Computed values

With r2SCAN+rVV10, we obtain for Cs6WAs4 [P63mc] a volume of the unit cell of 907.9 Å³, a number of atoms in the cell of 22 and a volume per atom of 41.27 Å³.
Calculations on orthorhombic RbLiNpS<sub>3</sub> [Cmcm, no. 63] with r2SCAN+rVV10 yield a volume of the unit cell (Z = 4) of 600.2 Å³ and a volume per atom of 25.01 Å³.
With DFT (r2SCAN), we obtain for LiSi7B6 [Cmce] a volume of the unit cell of 1543 Å³ and a number of atoms in the cell of 112.
Calculations on monoclinic Ti<sub>7</sub>GeO<sub>16</sub> [Pc, no. 7] with DFT (r2SCAN) yield a volume of the unit cell of 483.8 Å³, a number of atoms in the cell of 48 and a volume per atom of 10.08 Å³.
With DFT (r2SCAN), we obtain for hexagonal Mg<sub>4</sub>Pt<sub>2</sub>GaGe [P-6m2, no. 187] a volume of the unit cell (8 atoms) of 141.2 Å³.
With DFT (r2SCAN), we obtain for cubic Ta<sub>26</sub>C<sub>27</sub> [Fm-3m, no. 225] a volume of the unit cell of 2389 Å³ and a number of atoms in the cell of 212.
Calculations on tetragonal Ca<sub>2</sub>BiAs [P4/mmm, no. 123] with DFT (r2SCAN) yield a volume of the unit cell of 108.2 Å³ and a number of formula units Z of 1.
With DFT (PBEsol), we obtain for TiVW2 [Cmmm] a volume of the unit cell (8 atoms) of 119.9 Å³.
With r2SCAN+U, we obtain for monoclinic Ni(OH)<sub>2</sub> [Cm, no. 8] a volume of the unit cell of 150.4 Å³ and a number of atoms in the cell of 20.
Calculations on cubic MnAl<sub>3</sub> [Pm-3m, no. 221] with BLYP yield a volume of the unit cell of 59.81 Å³, a number of formula units Z of 1 and a volume per atom of 14.95 Å³.
Calculations on cubic HfIrCuIn [F-43m, no. 216] with DFT (r2SCAN) yield a volume of the unit cell of 266.9 Å³ and a number of atoms in the cell of 16.
With r2SCANh, we obtain for monoclinic KNO [C2/m, no. 12] a volume of the unit cell (Z = 8) of 379.4 Å³.
Calculations on t-ZrO<sub>2</sub> with r2SCAN+D4 yield a volume of the unit cell (6 atoms) of 67.32 Å³ and a volume per atom of 11.22 Å³.
With PET-OMat-S (machine-learned potential), we obtain for hexagonal LiIn<sub>3</sub> [P6<sub>3</sub>/mmc, no. 194] a volume of the unit cell (Z = 2) of 193.8 Å³ and a volume per atom of 24.23 Å³.
With DFT (PBEsol), we obtain for Ni<sub>3</sub>O<sub>4</sub> spinel (remark: doubtful) a volume of the unit cell of 517.5 Å³ and a number of atoms in the cell of 56.
Calculations on defect chalcopyrite ZnGa<sub>2</sub>S<sub>4</sub> with rev-vdW-DF2 yield a volume of the unit cell (14 atoms) of 291.3 Å³.
With r2SCAN+rVV10, we obtain for triclinic La<sub>3</sub>CI<sub>5</sub> [P-1, no. 2] a volume of the unit cell of 676.1 Å³ and a number of atoms in the cell of 18.
Calculations on tetragonal KMgAs [P4/nmm, no. 129] with hybrid DFT (HSE06) yield a volume of the unit cell (6 atoms) of 161.3 Å³.
Calculations on cubic CsGaCl<sub>3</sub> [Fm-3m, no. 225] with DFT (r2SCAN) yield a volume of the unit cell of 1159 Å³ and a number of formula units Z of 8.
With DFT (PBE), we obtain for tetragonal Nb<sub>4</sub>N<sub>5</sub> [I4/m, no. 87] a volume of the unit cell of 203.6 Å³, a number of atoms in the cell of 18 and a volume per atom of 11.31 Å³.
Calculations on monoclinic Pt<sub>3</sub>Si [C2/m, no. 12] with DFT (r2SCAN) yield a volume of the unit cell (Z = 4) of 238.7 Å³ and a volume per atom of 14.92 Å³.
Calculations on hexagonal N [P6<sub>3</sub>/mmc, no. 194] with r2SCAN+D3(BJ) (remark: doubtful: two programs disagree under rev-vdW-DF2) yield a volume of the unit cell of 80.39 Å³ and a number of atoms in the cell of 4.
With DFT-LDA, we obtain for tetragonal Mg<sub>3</sub>ZrRh<sub>4</sub> [P4/mmm, no. 123] a volume of the unit cell (8 atoms) of 118.6 Å³.
With Stillinger-Weber (force field), we obtain for Hg4SeTe2S [P1] a volume of the unit cell (16 atoms) of 478.7 Å³.
With DFT (r2SCAN), we obtain for orthorhombic Ni<sub>2</sub>Cu<sub>3</sub> [Immm, no. 71] a volume of the unit cell of 110.1 Å³ and a number of formula units Z of 2.
With DFT (PBE), we obtain for Hf3NbFe8 [P3m1] a volume of the unit cell of 166.3 Å³ and a number of formula units Z of 1.
Calculations on spinel LiV<sub>2</sub>O<sub>4</sub> with r2SCAN+U yield a volume of the unit cell (56 atoms) of 561.7 Å³.
Calculations on triclinic CuAgHgSiSeTe<sub>3</sub> [P1, no. 1] with DFT (r2SCAN) yield a volume of the unit cell (8 atoms) of 226.1 Å³ and a volume per atom of 28.27 Å³.
Calculations on Ag [Im-3m] with PET-OMAD-S (machine-learned potential) yield a volume of the unit cell of 33.43 Å³ and a number of atoms in the cell of 2.
With r2SCAN+U, we obtain for monoclinic Na<sub>2</sub>NiAlO<sub>4</sub> [P2/m, no. 10] a volume of the unit cell (8 atoms) of 76.96 Å³.
Calculations on monoclinic K<sub>2</sub>PuHfTe<sub>4</sub> [P2/m, no. 10] with r2SCAN+rVV10 yield a volume of the unit cell (8 atoms) of 269.2 Å³.
Calculations on rhombohedral As<sub>4</sub>S<sub>3</sub>Te<sub>3</sub> [R3m, no. 160] with PBE+D3(BJ) yield a volume of the unit cell (hexagonal axes) of 695.3 Å³ and a number of formula units Z of 3.